First-principles data

Within r²SCAN, SrInN (strontium indium nitride) [P4/nmm] (remark: without LO-TO splitting) is found to have a highest phonon wavenumber at q = 0 (without LO–TO splitting) of 614 cm⁻¹.
Ba2ZnBiP (barium zinc bismuth phosphide) [P2_1/m] was studied in r²SCAN+rVV10 (remark: without LO-TO splitting), where its highest phonon wavenumber at q = 0 (without LO–TO splitting) equals 351 cm⁻¹.
UN2 [Fm-3m] was studied in r²SCAN (remark: without LO-TO splitting), where its highest phonon wavenumber at q = 0 (without LO–TO splitting) equals 513 cm⁻¹.
Ni2VO3(PO4) [Cm] was studied in r²SCAN+U (remark: without LO-TO splitting), where its highest phonon wavenumber at q = 0 (without LO–TO splitting) equals 1081 cm⁻¹.
Within HSE, the Mn-Pt-Ag compound MnPtAg [I4mm] (remark: without LO-TO splitting) is found to have a highest phonon wavenumber at q = 0 (without LO–TO splitting) of 195 cm⁻¹.
Within r²SCAN+rVV10, YAg3Te3 [R-3] (remark: without LO-TO splitting) is found to have a highest phonon wavenumber at q = 0 (without LO–TO splitting) of 157 cm⁻¹.
BaSiCl6 [Fm-3m] was studied in GGA-PBEsol (remark: without LO-TO splitting), where its highest phonon wavenumber at q = 0 (without LO–TO splitting) equals 386 cm⁻¹.
Within r²SCAN, CsCl-type TiTc (remark: without LO-TO splitting) is found to have a highest phonon wavenumber at q = 0 (without LO–TO splitting) of 269 cm⁻¹.